Simulation summary

Crystal & Symmetry & Case & Theory & Remark & Result \\
\hline
FePdAgAu & P4mm & - & r2SCAN meta-GGA & - & spectral reflectance R(λ) at 450 nm 56 %; spectral reflectance R(λ) at 550 nm 61 %; spectral reflectance R(λ) at 633 nm 62 %; spectral reflectance R(λ) at 650 nm 62 % \\
hausmannite (Mn$_3$O$_4$) & - & - & r2SCAN+U shifted to the HSE06 gap & - & E$_{onset}$ (direct absorption, α = 1/μm) 2.80 eV; calculated optical absorption onset relative to E$_g$ 0.04 eV; E$_{onset}$ (direct absorption, α = 10/μm) 3.39 eV; 589 nm absorption coefficient due to k-conserving transitions 0.00 per μm; photovoltaic efficiency limit of a 0.5 μm film from direct optical transitions 6.8 % \\
La$_2$AuAs$_2$O & C2/m, monoclinic & - & r2SCAN + spin-orbit coupling & The undoped crystal's own electrons and holes change the coefficient by 10 μV/K or more up to 10¹⁹ per cm³ at 300 K, up to 10²⁰ at 600 K and up to 10²⁰ at 900 K, and the second set's often at heavier doping and lower temperature too. Those values, of which some even have their sign reversed, hang on the gap, and on giving electrons and holes the same relaxation time. r2SCAN usually makes a gap too narrow. HSE06 gives these bands a gap of 0.27 eV & 300 K undoped thermopower along the axis of third-highest σ -201 μV K⁻¹; 600 K undoped thermopower along the axis of third-highest σ -214 μV K⁻¹; 900 K undoped thermopower along the axis of third-highest σ -222 μV K⁻¹ \\
CdGaAsS & Pmn2$_1$, orthorhombic & - & r2SCAN+rVV10 & - & elastic shear modulus 29 GPa; modulus of elasticity in tension 75 GPa \\
Y3IrPd2Al3 & P-62m & - & r2SCAN meta-GGA & - & interband imaginary permittivity ε″ at 0.5 eV 89; interband imaginary permittivity ε″ at 0.75 eV 61; interband imaginary permittivity ε″ at 1 eV 33; interband imaginary permittivity ε″ at 1.25 eV 22; interband imaginary permittivity ε″ at 1.5 eV 15; interband imaginary permittivity ε″ at 2 eV 13 \\
HfZrInC & P-6m2, hexagonal & - & r2SCAN meta-GGA & - & stiffness coefficient c$_{11}$ 279 GPa; stiffness coefficient c$_{12}$ 67.1 GPa; stiffness coefficient c$_{13}$ 64.1 GPa; stiffness coefficient c$_{33}$ 247 GPa; stiffness coefficient c$_{44}$ 84.3 GPa \\
C$_6$H$_{14}$O & C2/m, monoclinic & - & r2SCAN+rVV10 & - & V$_{zz}$ at the O nucleus -18.4 ×10²¹ V/m²; η$_Q$(O) 0.97; O quadrupolar coupling constant C$_Q$ (absolute value) 11.4 MHz; position of the highest-frequency peak in the oxygen NQR spectrum 3.03 MHz \\
NiO$_2$ & P6$_3$mc, hexagonal & nanosheet, 1 layer & PET-MAD-S 1.6+D3(BJ) (machine-learned potential) & - & cleavage energy 0.30 J/m2 \\